Calculated properties

InLaCa2Se2S2 (P2/m, no. 10); PBEsol; volume of the unit cell (8 atoms) 207.5 Å³
AgGaS2 (silver gallium sulfide) (P3m1, no. 156); LDA; volume of the unit cell 71.21 Å³; number of atoms in the cell 4; volume per atom 17.80 Å³
Cd8S3O2SeTe2 (Pmm2, no. 25); SevenNet-l3i5 (machine-learned potential); volume of the unit cell (16 atoms) 417.1 Å³
Fr6H2BrCl3 (Cm, no. 8); r2SCAN; volume of the unit cell (24 atoms) 1037 Å³; volume per atom 43.22 Å³
gamma-nitrogen (N); r²SCAN+D3(BJ) (remark: doubtful: two programs disagree under rVV10); volume of the unit cell 84.41 Å³; number of atoms in the cell 4; volume per atom 21.10 Å³
AgNpTiO6 (silver neptunium titanium oxide) (P-31c, no. 163); r2SCAN; volume of the unit cell 240.5 Å³; number of atoms in the cell 18
GaAl6As7 (gallium aluminum arsenide) (I-4m2, no. 119); PET-OMat-S (machine-learned potential); volume of the unit cell 660.4 Å³; number of formula units Z 2
TlAgCd2Se4 (I-42m); PBEsol; volume of the unit cell (Z = 2) 452.3 Å³
TaBrCl (P3m1, no. 156); rVV10 (remark: doubtful: the cells may be in different spin or electronic states, so their differences needn't come from the stated change); volume of the unit cell (Z = 1) 64.21 Å³
Hg4S3Se (P3m1, no. 156); r2SCAN (remark: doubtful); volume of the unit cell 216.4 Å³; number of formula units Z 1; volume per atom 27.05 Å³
Hg5Cd11P32 (P1); r²SCANh; volume of the unit cell (48 atoms) 1117 Å³
KNaSeS (P3m1, no. 156); SCAN; volume of the unit cell (4 atoms) 114.5 Å³
Al8P2Bi3Sb3 (P3m1, no. 156); MACE-MPA-0 (machine-learned potential); volume of the unit cell (16 atoms) 457.8 Å³; volume per atom 28.61 Å³
rhombohedral BiBaO3; PBEsol; volume of the unit cell (hexagonal axes) 491.2 Å³; number of atoms in the cell 30
Ti5Sb3P (P6_3/mcm, no. 193); r2SCAN; volume of the unit cell 317.2 Å³; number of formula units Z 2
TaVMoC2 (R3m); AM05; volume of the unit cell (hexagonal axes, 15 atoms) 168.0 Å³
Nb2In7C (niobium indium carbide) (R-3m, no. 166); r2SCAN; volume of the unit cell (hexagonal axes, 30 atoms) 660.0 Å³
MgCdCl4 (magnesium cadmium chloride) (C2/m, no. 12); LDA; volume of the unit cell 266.9 Å³; number of formula units Z 2
Na5InF8 (sodium indium fluoride) (R-3m, no. 166); SevenNet-l3i5 (machine-learned potential); volume of the unit cell (hexagonal axes, 42 atoms) 651.3 Å³; volume per atom 15.51 Å³
intermetallic BaInGa (C2/m, no. 12); r2SCAN; volume of the unit cell 350.8 Å³; number of formula units Z 4
Ga3AsBi2 (Cmc21); r2SCAN; volume of the unit cell 687.3 Å³; number of atoms in the cell 24
LiCuO2 (Pnnm); r2SCAN; volume of the unit cell 72.24 Å³; number of formula units Z 2
InGa3Al2N6 (indium gallium aluminum nitride) (Cm, no. 8); PET-OMat-S (machine-learned potential); volume of the unit cell (Z = 2) 288.3 Å³
CsCl-type CsH (Pm-3m, no. 221); SevenNet-l3i5+D3(BJ) (machine-learned potential); volume of the unit cell 55.21 Å³; number of formula units Z 1